## Cr2F5 in C2/c
r²SCAN+rVV10 results
ρ: 3.81 g cm⁻³
E_compound − E_competing phases: 38 meV per atom
E_coh: 4.65 eV per atom

## m-NbLaO₄
GGA-PBEsol results
ρ: 6.03 g cm⁻³
E_compound − E_competing phases: -71 meV per atom
expt.: density = 5.906 g/cm³ (monoclinic, powder, X-ray density, XRD unit cell)

## LaBi2ScO6 in I4mm
r²SCAN+rVV10 results
ρ: 7.51 g cm⁻³
E_compound − E_competing phases: 90 meV per atom
E_coh: 5.60 eV per atom

## Zn₂HgCdSe₄ in R3m
r²SCAN results
ρ: 6.098 g cm⁻³
average nearest-neighbor distance: 2.522 Å
lattice constant a: 4.166 Å
cell length c: 41.29 Å
avg. NN distance at the Se site (4 neighbors): 2.564 Å

## CaLa3Mg5 in Pm
r²SCAN results
ρ: 3.59 g cm⁻³
E_compound − E_competing phases: 26 meV per atom
E_coh: 2.60 eV per atom
total density of states (TDOS) at EF: 0.78 per eV per atom

## L12 Rh₃Nb
r²SCAN results
ρ: 11.54 g cm⁻³
E_compound − E_competing phases: 7 meV per atom
E_coh: 6.26 eV per atom
total density of states (TDOS) at EF: 0.50 per eV per atom

## ScSb₂S₄Br in C2/m
HSE06 results
ρ: 4.086 g cm⁻³
average nearest-neighbor distance: 2.642 Å
lattice constant a: 12.83 Å
b-axis length: 3.730 Å
cell length c: 9.773 Å
β angle of the conventional unit cell: 120.3 degrees

## BiCu in P2₁/c
optB86b-vdW results
ρ: 9.55 g cm⁻³
total density of states (TDOS) at EF: 0.24 per eV per atom

## a-SiO₁.₄₃N₀.₃₈
r²SCAN+rVV10 results
remark: a learned potential made the glass
mass density: 2.33 g cm⁻³

## AcN in P6₃mc
r²SCAN+rVV10 results
ρ: 8.12 g cm⁻³
E_compound − E_competing phases: 29 meV per atom
E_coh: 5.64 eV per atom

## Ga2AlPSb2 in I-4m2
r²SCAN results
ρ: 4.691 g cm⁻³
average nearest-neighbor distance: 2.538 Å
lattice constant a: 4.183 Å
cell length c: 17.84 Å
avg. NN distance at the Sb site (4 neighbors): 2.628 Å

## a-(B₂O₃)₀.₃₇(Li₂O)₀.₃₂(Al₂O₃)₀.₃₁
r²SCAN+rVV10 results
remark: a learned potential made the glass
mass density: 2.359 g cm⁻³
Young's modulus E: 74.184 GPa
average coordination number of the cations: 3.779
bond length averaged over all bonds: 1.737 Å
formation energy: -2.762 eV per atom

## BiTi2O6 in P-31m
r²SCAN results
ρ: 6.23 g cm⁻³
E_compound − E_competing phases: 31 meV per atom
E_coh: 5.76 eV per atom

## CdZnMg₄O₆ in C2/m
r²SCAN results
ρ: 5.119 g cm⁻³
average nearest-neighbor distance: 2.111 Å
lattice constant a: 15.89 Å
b-axis length: 3.038 Å
cell length c: 5.282 Å
β angle of the conventional unit cell: 109.2 degrees

## AgHoTe₂ in P4̄2₁m
r²SCAN+rVV10 results
ρ: 7.58 g cm⁻³
E_compound − E_competing phases: 0 meV per atom
expt.: AgHoTe2 (trigonal, CuScS2 type, P3m1): density = 7.8 g/cm³ (X-ray)

## δ′-SrSiO₃
r²SCAN results
ρ: 3.98 g cm⁻³
E_compound − E_competing phases: 26 meV per atom
E_coh: 6.24 eV per atom
expt.: SrSiO3 (monoclinic, C2/c): density = 3.65 g/cm³

## Hf3N in R-3m
r²SCAN results
ρ: 13.25 g cm⁻³
E_compound − E_competing phases: 79 meV per atom
E_coh: 6.94 eV per atom
total density of states (TDOS) at EF: 0.83 per eV per atom

## Magnéli phase V₇O₁₃
r²SCAN results
ρ: 4.72 g cm⁻³
E_compound − E_competing phases: 1 meV per atom
E_coh: 6.14 eV per atom

## WTi₃N₆ in C2/m
r²SCAN results
ρ: 5.23 g cm⁻³
E_coh: 6.34 eV per atom

## Bi2IrO5 in P2/c
r²SCAN+rVV10 results
ρ: 9.65 g cm⁻³
E_compound − E_competing phases: 168 meV per atom
E_coh: 4.42 eV per atom

## Sm₆Ge₃Se₁₄ in P3
r²SCAN+rVV10 results
ρ: 6.46 g cm⁻³
E_compound − E_competing phases: -2 meV per atom

## CaTi2Te5 in Cm
r²SCAN results
ρ: 5.43 g cm⁻³
E_compound − E_competing phases: 42 meV per atom
E_coh: 3.91 eV per atom
total density of states (TDOS) at EF: 0.25 per eV per atom

## amorphous Si64Y36 oxynitride with 7% N
a learned potential results
mass density: 3.412 g cm⁻³
number density: 72.813 atoms/nm³
average coordination number of the cations: 4.890

## CoTmI in P3̄m1
r²SCAN+rVV10 results
ρ: 7.67 g cm⁻³
E_compound − E_competing phases: -19 meV per atom
total density of states (TDOS) at EF: 0.17 per eV per atom

## Hg2SeS in Pna21
r²SCAN results
ρ: 7.63 g cm⁻³
E_compound − E_competing phases: 15 meV per atom
total density of states (TDOS) at EF: 0.00 per eV per atom

## GaRh2O6 in P42/mnm
r²SCAN results
ρ: 6.69 g cm⁻³
E_compound − E_competing phases: 54 meV per atom
E_coh: 4.58 eV per atom
total density of states (TDOS) at EF: 0.23 per eV per atom

## farringtonite-type Co3(PO4)2 in P21/c
r²SCAN+U results
ρ: 3.80 g cm⁻³
E_compound − E_competing phases: -46 meV per atom
expt.: density = 3.8 g/cm³ (monoclinic)

## Rb₃GeO₃NH₂ in P1̄
r²SCAN results
ρ: 3.93 g cm⁻³
E_compound − E_competing phases: -14 meV per atom
E_coh: 3.74 eV per atom

## Au₂ThP₂ in C2/m
r²SCAN results
ρ: 11.03 g cm⁻³
E_coh: 4.66 eV per atom
total density of states (TDOS) at EF: 0.029 per eV per atom

## VScN₂ in Fd3̄m
r²SCAN results
ρ: 5.12 g cm⁻³
E_compound − E_competing phases: 54 meV per atom

## a-Hf₀.₅₉Zr₀.₄₁O₁.₀₂₁N₀.₆₅₃
r²SCAN+rVV10 results
remark: a learned potential made the glass
mass density: 8.08 g cm⁻³

## amorphous La56Si44 oxynitride with 11% N
a learned potential results
mass density: 4.909 g cm⁻³
number density: 67.095 atoms/nm³
average coordination number of the cations: 5.830